CaMgF4 [I41/a, no. 88] / GGA-PBE / unit cell volume: 312.2 Å³ / number of formula units Z: 4
NbSiC2 [P63mc, no. 186] / MACE-MPA-0 (machine-learned potential) / volume of the conventional unit cell (16 atoms): 197.1 Å³
RbNa2Au3BiP [R3m, no. 160] / mBEEF / volume of the unit cell (hexagonal axes): 623.1 Å³ / number of atoms in the cell: 24
Ti3Pt3GeSi2 [P-6, no. 174] / GGA-PBE / volume of the unit cell (9 atoms): 137.9 Å³ / volume per atom: 15.33 Å³
Li2MgSiTe4 [I-42m, no. 121] / HSE06 / volume of the conventional unit cell (Z = 2): 483.0 Å³ / volume per atom: 30.19 Å³
K2CaYbSb2 [P-4m2] / r2SCAN+rVV10 / unit cell volume: 227.5 Å³ / number of formula units Z: 1 / volume per atom: 37.91 Å³
CSi3 [Pmmn, no. 59] / GGA-PBEsol / conventional cell volume: 117.6 Å³ / number of formula units Z: 2
PbS (lead sulfide) [P42/mmc, no. 131] / r²SCAN / unit cell volume (Z = 2): 129.9 Å³